Simulation summary

Within revTPSS, intermetallic Sr₂AgAl in Fm-3m is found to have a cell volume V (Z = 4) of 478.5 Å³ and a volume per atom of 29.91 Å³.